{"formula": "PdTiO4", "sg": "I4_1md", "case": "Ni_{Ti}, in equilibrium with the phases into which the crystal would decompose", "xc": "r2SCAN with HSE06 band edges", "remark": "further charges may be stable", "E_form (EF at midgap) [eV]": 0.89}
{"formula": "SrMgSi", "sg": "Pnma", "case": "V_{Mg}, in the growth that favours it most", "xc": "r2SCAN with HSE06 band edges", "E_form (EF at midgap) [eV]": 1.30}
{"formula": "chalcopyrite BeGeAs2", "case": "C_{As}, in the growth that favours it most", "xc": "r2SCAN with HSE06 band edges", "E_form (EF at midgap) [eV]": 1.90}
{"formula": "Zn(NH3)CO3", "sg": "Pna2_1", "case": "Li_{Zn}, in equilibrium with the phases into which the crystal would decompose", "xc": "r2SCAN+rVV10 with HSE06 band edges", "remark": "further charges may be stable", "E_form (EF at midgap) [eV]": 1.19}
{"formula": "C16H16O5S", "sg": "P-1", "case": "V_{H}, site 2i at 0.14 0.72 0.47, in equilibrium with the phases into which the crystal would decompose", "xc": "r2SCAN+rVV10 with HSE06 band edges", "remark": "From another starting structure this defect rearranged the whole cell, so a lower form exists, its energies are upper limits, and its levels may be wrong", "E_form (EF at midgap) [eV]": 1.48}
{"formula": "CaP4O11", "sg": "Cmce", "case": "F_{O}, site 8f at 0 0.13 0.4, in the growth that favours it most", "xc": "r2SCAN with HSE06 band edges", "E_form (EF at midgap) [eV]": 1.00}
{"formula": "TiGeO4", "sg": "P2_1/c", "case": "Pm_{Ti}, in the growth that favours it most", "xc": "r2SCAN with HSE06 band edges", "remark": "further charges may be stable", "E_form (EF at midgap) [eV]": 3.23}
{"formula": "Mg4TiN4", "sg": "P-1", "case": "V_{Mg}, site 2i at 0.24 0.98 0.09, in the growth that favours it most", "xc": "r2SCAN with HSE06 band edges", "E_form (EF at midgap) [eV]": 4.04}
{"formula": "ordered Cd0.25Zn0.75S", "sg": "P-43m", "case": "Zn_{i}, in the growth that favours it most", "xc": "r2SCAN with HSE06 band edges", "remark": "further charges may be stable", "E_form (EF at midgap) [eV]": 1.63}
{"formula": "In2GeS4", "sg": "Pnma", "case": "Ge_{In}, site 4c at 0.12 0.25 0.64, in the growth that favours it most", "xc": "r2SCAN with HSE06 band edges", "remark": "further charges may be stable", "E_form (EF at midgap) [eV]": 0.53}
{"formula": "Cu2HgSiSe3S", "sg": "Cm", "case": "P_{Si}, in the growth that favours it most", "xc": "r2SCAN with HSE06 band edges", "E_form (EF at midgap) [eV]": 1.21}
{"formula": "monoclinic Ba2BiTaO6", "case": "F_{O}, site 8j at 0.03 0.27 0.31, in the growth that favours it most", "xc": "r2SCAN with HSE06 band edges", "remark": "The perfect crystal gains by a distortion that a defect or a carrier set off in another calculation, so it is probably unstable at 0 K, and these numbers are for the undistorted form", "E_form (EF at midgap) [eV]": 1.12}
{"formula": "GeSiO4", "sg": "P3121", "case": "P on Si's site, in the growth that favours it most", "xc": "r2SCAN with HSE06 band edges", "E_form (EF at midgap) [eV]": -0.41}